DFT results

We ran r²SCAN on FeGeNi (space group Cmcm, #63) and found that its volume per atom is 12.1 A^3/atom.
When La3Ni8Rh (space group R-3m, #166) is calculated with r²SCAN, the plasma frequency is 2.30 eV, the rms electron group velocity at E_F is 2.35 ×10⁵ m/s, the ρλ is 23.6 ×10⁻¹⁶ Ω m², the lowest plasma frequency ω_p is 1.98 eV, the Drude plasma energy (maximum over directions) is 2.44 eV and the ρλ product along the best axis is 21.7 ×10⁻¹⁶ Ω m².
When Ti4CN (space group P21/c) is calculated with r²SCAN, the volume per atom is 12.7 A^3/atom.
We ran r²SCAN on Pd6Cu5Ga (space group Cmmm) and found that its elastic stiffness C11 is 285 GPa, its elastic stiffness C12 is 82.0 GPa, its elastic stiffness C13 is 157 GPa, its elastic stiffness C22 is 283 GPa, its elastic stiffness C23 is 157 GPa and its elastic stiffness C33 is 208 GPa.
We ran r2SCAN+U+rVV10 on F12FeTa2 (space group P-1, #2) and found that its volume per atom is 13.3 A^3/atom.
We ran r²SCAN on EuInPt (space group Pnma, #62) and found that its maximum local spin magnetic moment μ_spin within a sphere is 6.76 Bohr magnetons and its stabilization energy of the best altermagnetic state over the best competing magnetic state is -9.2 meV per magnetic atom.
When B2TaW(21-1) (space group P21/m, #11) is calculated with r²SCAN, the N2 adsorption energy ΔE_ads in the molecular state from r2SCAN is -0.76 eV.
We ran r2SCAN+rVV10 on AgTa2Te4 (space group Pm, #6) and found that its plasma frequency is 1.96 eV, its rms electron group velocity at E_F is 3.13 ×10⁵ m/s, its ρλ is 41.7 ×10⁻¹⁶ Ω m², its lowest plasma frequency ω_p is 1.46 eV, its Drude plasma energy (maximum over directions) is 2.62 eV and its ρλ product along the best axis is 25.4 ×10⁻¹⁶ Ω m².
We ran r2SCAN+U on LiMg2MnO4 (space group I-4m2, #119) and found that its m(Mn) is 3.45 Bohr magnetons.
We ran r²SCAN on NaSrSnNbO6 (space group F-43m) and found that its volume per atom is 12.9 A^3/atom.
When Al5CaIr (space group P4/mmm, #123) is calculated with r²SCAN, the real dielectric function ε_1(633 nm) is -1.8 and the imaginary part of the dielectric function at 633 nm is 31.
We ran PET-MAD-S 1.6 (machine-learned potential) on CdPtRhZn (space group Pmmm, #47) and found that its E_f is -0.36 eV atom⁻¹.
We ran r2SCAN+rVV10 on C2H12N2O7P2 (space group P-1, #2) and found that its E_f is -1.08 eV atom⁻¹.
We ran r²SCAN on NdO4P (space group P21/c, #14) (absolute temperature 600 K) and found that its κ_L ∥ a (within one 100 nm grain) is 2.1 W/m·K, its phonon thermal conductivity in the b direction inside one 100 nm grain is 1.7 W/m·K and its intragranular κ_lat along the c axis (grain size 100 nm) is 2.0 W/m·K.
When Au4Bi2InSb (space group I4/mmm, #139) is calculated with r2SCAN+rVV10, the Au 5d projected DOS at the Fermi level (states/eV per Au atom) is 0.12, the In 5s projected DOS at the Fermi level (states/eV per In atom) is 0.17, the In 5p projected DOS at the Fermi level (states/eV per In atom) is 0.36, the Bi 6s projected DOS at the Fermi level (states/eV per Bi atom) is 0.029, the Bi 6p projected DOS at the Fermi level (states/eV per Bi atom) is 0.74 and the Sb 5s projected DOS at the Fermi level (states/eV per Sb atom) is 0.059.
When Hf-site Ge in a-HfO2 (mean value for the sites sampled) is calculated with HSE (remark: this method failed its lab check; a learned potential made the glass), the U_eff (q = -1) is -1.12 eV.
When Ca2Ge2Sn (space group P4/mbm, #127) is calculated with PBEsol with spin–orbit coupling, the ħω_ph at 50% of cumulative ρ(77 K) is 11 meV.
When Ba3MoO9Y2 (space group Immm, #71) is calculated with r²SCAN, the rate of change of the band gap with pressure is -29.0 meV/GPa, the computed volume deformation potential of the band gap a_V is 3.79 eV, the computed direct-gap volume deformation potential a_V is 3.83 eV and the bulk modulus of elasticity is 131 GPa.
We ran r²SCAN on L10 PtV and found that its (ρλ)_max (worst transport axis) is 10.6 ×10⁻¹⁶ Ω m².
We ran r2SCAN with spin–orbit coupling on SnYZn (space group P63/mmc, #194) (remark: The undoped crystal's own electrons and holes change the coefficient by 10 μV/K or more up to 10²¹ per cm³ at 300 K, up to 10²¹ at 600 K and up to 10²¹ at 900 K, and the second set's often at heavier doping and lower temperature too. Those values, of which some even have their sign reversed, hang on the overlap, and on giving electrons and holes the same relaxation time. r2SCAN can close a real gap. HSE06 gives these bands no gap) and found that its thermopower S (undoped, T = 300 K) is -14 uV/K, its thermopower S (undoped, T = 600 K) is -22 uV/K and its thermopower S (undoped, T = 900 K) is -27 uV/K.
When MnRu2W (space group Fm-3m, #225) is calculated with r²SCAN, the m(Mn) is 3.87 Bohr magnetons and the m(Ru) is 0.42 Bohr magnetons.
When Tl3CeI7 (space group Cm) is calculated with r2SCAN+rVV10, the E above hull is 74 meV/atom, the E_coh per atom is 2.91 eV atom⁻¹, the mass density is 6.09 g/cm3 and the spin-orbit-corrected formation energy per atom is -0.904 eV atom⁻¹.
We ran r2SCAN+U on Mn3VSb2(PO4)6 (space group R3) and found that its volume per atom is 13.0 A^3/atom.
When Pd4GaSi (space group Pnma) is calculated with r²SCAN, the silicon 3p occupation number per atom is 2.7 and the Si 3p-band center vs. E_F (occupied states) is -4.56 eV.
When Ba4N4V (space group P-1, #2) (temperature: 600, bands: hse06) is calculated with Boltzmann transport with scattering in proportion to the density of states (r2SCAN's bands fitted to HSE06's, with spin-orbit coupling), the thermopower of the undoped material at 600 K with DOS-proportional scattering is -91 uV/K.
We ran r²SCAN on SSe2Sr3 (space group P-3m1, #164) (-0.5% uniaxial strain parallel to [1-100]) and found that its computed direct band gap is 3.207 eV.
We ran HSE on the Ge–N complex (Ge_Ga–N_O) in monoclinic Ga2O3 (remark: Ge_Ga–N_O(+5) is lower with its parts further apart; Ge_Ga–N_O(+5) may not be converged) and found that its binding energy for Ge_Ga (q = +1) + N_O (q = +4) → (Ge_Ga-N_O) (q = +5) (> 0 is attractive) is -1.72 eV.
We ran r2SCAN+rVV10 on a-Ta24La4.3Al2.1O69.6 (remark: a learned potential made the glass) and found that its harmonic lattice specific heat C_V at 500 K is 0.360 J/(g K) and its harmonic lattice specific heat C_V at 600 K is 0.373 J/(g K).
When GaGe2Sc5 (space group I4/mcm, #140) is calculated with r²SCAN, the reflectance trough wavelength is 520 nm and the reflectance at the dip is 39 %.
When CuPd2Y (space group I4/mmm, #139) is calculated with r²SCAN, the volume-normalized absorption cross section of a small nanosphere in water (400–700 nm) is 14 μm²/μm³ and the volume-normalized absorption cross section of a small nanosphere in water (700–1350 nm) is 6.7 μm²/μm³.
When Fm-3m NiSi2 (110) on Cmce BaB2Se6 (001) is calculated with r2SCAN+rVV10, the minimum interfacial distance is 2.33 Å and the potential step due to the interface dipole is 0.24 eV.
When As substituting for O (5-fold site) in orthorhombic CaTiO3 (space group Pnma) (1 in 24) is calculated with HSE (remark: doubtful), the computed largest energy gap near the Fermi level is 1.343 eV. In the lab, undoped CaTiO3 (Pnma) shows a band gap of 3.5 eV (powder).